formula; symmetry; system; theory; remark; result
Tl2Pb3USe6; C2/m; -; r2SCAN+rVV10; -; "field gradient Vzz (Tl) 2.05 ×10²¹ V/m²; field gradient's asymmetry (Tl) 0.26"
α-PbSnF4; -; -; DFT (PBEsol); -; energy of formation -2.27 eV per atom
C8H17N3O4S2; P21; -; HSE06 hybrid DFT; -; calculated band gap 6.26 eV
CaLa2Te4; P2/m; -; r2SCAN+rVV10; -; "gap slope with pressure -95.6 meV/GPa; calculated gap slope with log volume 3.12 eV; calculated least direct gap slope with log volume 3.12 eV; hydrostatic bulk modulus 32.6 GPa"
BaAu2AlGa; Pmm2; -; r2SCAN meta-GGA; -; volume 22.7 Å³ per atom
fcc Cu; -; at a temperature of 300 K; r2SCAN meta-GGA; -; "cubic forces at classical thermal displacements percent of harmonic 19; four phonon percent of heat carrying phonons scattering 17; tunnelling percent of conductivity 1"
Hf3Fe2Pd; P4/mmm; -; r2SCAN+SOC; -; spin magnetisation 0.18 T
LaFeO4; I4_1/amd; -; r2SCAN+U; -; "elastic constant (C11) 171 GPa; elastic constant (C12) 26.3 GPa; elastic constant (C13) 82.0 GPa; elastic constant (C33) 286 GPa; elastic constant (C44) 28.3 GPa; elastic constant (C66) 4.3 GPa"
NiCu4Ga; C2/m; -; r2SCAN meta-GGA; -; "interband ε2 (3 eV) 8.4; interband ε2 (5 eV) 8.0"
Ti3SiO8; Pm; neutral vacancy on the Ti sublattice (site 1 of 3), 24-atom supercell; SCAN0; -; "net spin moment of the cell 2 μB; largest spin moment on one atom 0.781 μB"
MoNb2Ru3; P4/mmm; -; r2SCAN meta-GGA; -; density of states within about 0.2 eV of the Fermi level 1.196 states/eV per atom
Pd5GaAl2; Cmmm; -; r2SCAN meta-GGA; -; net moment 0.00 μB per atom
Au2CdSnS4; I-42m; -; PBEsol+D3(BJ); -; calculated band gap 0.00 eV
WRh2; I4/mmm; -; r2SCAN meta-GGA; -; bulk modulus 281 GPa
Cs2Cu3AcF12; R-3m; -; r2SCAN meta-GGA; -; net moment 0.22 μB per atom
K2Y4Sn2S11; P4/ncc; -; r2SCAN+rVV10; -; "hole mass (in the ab plane) 3.1 m_e; hole mass (along c) 1.1 m_e"
CaAl2Si2-type BaCd2As2; P-3m1; substitutional O impurity at the As site, under the most favorable growth conditions for the defect; r2SCAN+rVV10 with HSE06 band edges; further charges may be stable; "formation energy with Fermi level at valence band top (charge +1) 1.30 eV; formation energy with Fermi level at valence band top (charge 0) 1.92 eV; formation energy with Fermi level at valence band top (charge -1) 2.36 eV"
MgPtPdGe; F-43m; Si substituting for Ge, 1 in 8; GAM; -; density of states within about 0.4 eV of the Fermi level 0.443 states/eV per atom
NaCd3O4; Cmmm; -; r2SCAN meta-GGA; -; "shear modulus 43 GPa; Young's modulus 115 GPa"
Al–Hf–O glass (25 at.% Al, 12.5 at.% Hf and 62.5 at.% O); -; substitutional P impurity at the Al site; HSE06 hybrid DFT; "this method failed its lab check; a learned potential made the glass"; "standard deviation over sites of the transition level above valence band (+2/+1) 0.31 eV; standard deviation over sites of the transition level above valence band (+1/0) 0.36 eV; standard deviation over sites of the transition level above valence band (0/-1) 0.33 eV; standard deviation over sites of the transition level above valence band (+2/0) 0.19 eV"
RhSnS; P2_1/c; electron carriers; HSE06+SOC; -; "Seebeck coefficient at 900 K (doping 1e+18 per cm³) 196 μV/K; Seebeck coefficient at 900 K (doping 1e+19 per cm³) 59 μV/K; Seebeck coefficient at 900 K (doping 1e+20 per cm³) -341 μV/K; Seebeck coefficient at 900 K (doping 1e+21 per cm³) -189 μV/K"
NiAuBi2; P-3m1; -; r2SCAN meta-GGA; -; volume 22.5 Å³ per atom
CaAg3Ga2; P6/mmm; -; r2SCAN meta-GGA; -; "shear modulus 32.3 GPa; Young's modulus 84.6 GPa; Poisson ratio 0.31; density 7.02 g/cm³; hydrostatic bulk modulus 73.6 GPa; universal anisotropy index 0.04"
Ba2CdBi2; Cmc2_1; -; r2SCAN+rVV10; -; bulk modulus 30 GPa